Calculated properties

1. Si: the Si(001) surface with 2 Br and 1 H added, and 2 Si removed, structure 0f21bc: r²SCAN E − E_start 0.14 eV